DFT results

| Compound | Functional | Remark | Result | observed |
|---|---|---|---|---|
| cubic AuZn(110) contact on cubic SrS(100), coincidence cell 2 | r²SCAN+rVV10 with HSE06 band edges | this method failed a lab check: a barrier's change between two metals on one substrate | E_c − E_F at the interface 1.47 eV; E_F − E_v at the interface 1.94 eV | - |
| TaN/Ge(110) interface | r²SCAN with HSE06 band edges | this method failed its lab check | E_c − E_F at the interface 0.74 eV; E_F − E_v at the interface -0.09 eV | TaN on Ge: Schottky barrier for electrons 0.22 eV (n-type, sputtered nitride with 54.2% N) |
| Re(0001) on Ca-ended CaSnO3(010) (orthorhombic perovskite structure) | r²SCAN+rVV10 with HSE06 band edges | - | E_c − E_F at the interface 0.373 eV | - |
| cubic Nb₃Ge(110) contact on monoclinic Lu₂WO₆(001) | r²SCAN+rVV10 with HSE06 band edges | this method failed a lab check: a barrier's change between two metals on one substrate | E_c − E_F at the interface 0.65 eV; E_F − E_v at the interface 4.09 eV | - |